Sn4MgS5 in R-3m by MACE-MPA-0 (machine-learned potential) => modulus of rigidity (Hill average) 22.37 GPa, Young's modulus E in the Hill approximation 59.61 GPa, stiffness matrix element C11 80.85 GPa, stiffness matrix element C12 39.47 GPa, stiffness matrix element C13 50.83 GPa, stiffness matrix element C33 94.59 GPa
AgCuIn₂Bi₄ intermetallic in P3m1 by PET-OMat-S (machine-learned potential) => modulus of rigidity (Hill average) 7.06 GPa, Young's modulus E in the Hill approximation 20.12 GPa, stiffness matrix element C11 56.64 GPa, stiffness matrix element C12 40.91 GPa, stiffness matrix element C13 38.58 GPa, stiffness matrix element C33 50.80 GPa
TaNi₄ intermetallic in I4/m by MACE-MPA-0 (machine-learned potential) => modulus of rigidity (Hill average) 78.35 GPa, Young's modulus E in the Hill approximation 207.7 GPa, stiffness matrix element C11 280.0 GPa, stiffness matrix element C12 146.6 GPa, stiffness matrix element C13 170.3 GPa, stiffness matrix element C33 253.3 GPa
lead tin zinc sulfide PbSn₂ZnS₄ in Cm by PET-MAD-S 1.6 (machine-learned potential) => modulus of rigidity (Hill average) 14.31 GPa, Young's modulus E in the Hill approximation 36.08 GPa, Poisson's ratio (Voigt–Reuss–Hill average) 0.261, polycrystalline longitudinal sound velocity 2.928 km/s, transverse acoustic velocity vT in polycrystalline form 1.665 km/s, Debye temperature derived from elastic moduli 186.8 K
ZrCu₂Ga intermetallic in P4/mmm by PET-OMAD-S (machine-learned potential) => modulus of rigidity (Hill average) 48.48 GPa, Young's modulus E in the Hill approximation 129.6 GPa, stiffness matrix element C11 173.4 GPa, stiffness matrix element C12 111.5 GPa, stiffness matrix element C13 113.3 GPa, stiffness matrix element C33 166.0 GPa
silver platinum boride AgPtB in P6̄m2, 2 + 2 superlattice by PET-OMat-S (machine-learned potential) => modulus of rigidity (Hill average) 28.29 GPa, Young's modulus E in the Hill approximation 79.97 GPa, maximum phonon frequency at Γ (simulation cell) 455.3 cm-1, Poisson's ratio (Voigt–Reuss–Hill average) 0.413, polycrystalline longitudinal sound velocity 3.878 km/s, transverse acoustic velocity vT in polycrystalline form 1.490 km/s
Hf₄Ga₂BC in R3m, 1 + 1 superlattice by PET-OMat-S (machine-learned potential) => modulus of rigidity (Hill average) 67.43 GPa, Young's modulus E in the Hill approximation 170.0 GPa, stiffness matrix element C11 217.8 GPa, stiffness matrix element C12 77.22 GPa, stiffness matrix element C13 71.06 GPa, stiffness matrix element C33 192.7 GPa
manganese aluminum in Pm3̄m by CHGNet 0.3.0 (machine-learned potential) (remark: doubtful: the cell is unstable against strain in DFT) => modulus of rigidity (Hill average) 23.48 GPa, Young's modulus E in the Hill approximation 65.06 GPa, stiffness matrix element C11 108.6 GPa, stiffness matrix element C12 87.62 GPa, stiffness matrix element C44 39.92 GPa, Poisson's ratio (Voigt–Reuss–Hill average) 0.385
BaScZn₂ intermetallic in P4/mmm by PET-OMAD-S (machine-learned potential) => modulus of rigidity (Hill average) 21.81 GPa, Young's modulus E in the Hill approximation 55.94 GPa, stiffness matrix element C11 55.40 GPa, stiffness matrix element C12 35.50 GPa, stiffness matrix element C13 30.95 GPa, stiffness matrix element C33 84.11 GPa
magnesium lead selenide MgPbSe₂ in P4/mmm by WC => modulus of rigidity (Hill average) 33.60 GPa, Young's modulus E in the Hill approximation 84.57 GPa, stiffness matrix element C11 101.7 GPa, stiffness matrix element C12 57.00 GPa, stiffness matrix element C13 16.98 GPa, stiffness matrix element C33 139.5 GPa
C₆H₉N₃Te₂ in P2₁ by rVV10 => modulus of rigidity (Hill average) 4.97 GPa, Young's modulus E in the Hill approximation 12.73 GPa, Poisson's ratio (Voigt–Reuss–Hill average) 0.281, mh* (harmonic average over directions) 2.979 m_e
LaYO₂Te in I4mm by PET-OMat-S (machine-learned potential) => modulus of rigidity (Hill average) 27.72 GPa, Young's modulus E in the Hill approximation 73.87 GPa, stiffness matrix element C11 163.7 GPa, stiffness matrix element C12 39.63 GPa, stiffness matrix element C13 33.54 GPa, stiffness matrix element C33 126.1 GPa